Computed values

According to PET-OMat-S (machine-learned potential), NiPdSi₂ (Pmn2₁) has a unit cell volume of 109.1 Å³ and a number of formula units Z of 2. At the PBEsol level, TlGeTe3 (P21/m) shows a volume of the conventional unit cell (Z = 2) of 292.7 Å³. According to LDA, Sc₆In₂CN (Fm-3m) has a unit cell volume (Z = 4) of 687.0 Å³. At the r2SCAN level, NiGe₃P₄ (I-42m) shows a conventional cell volume (16 atoms) of 301.3 Å³.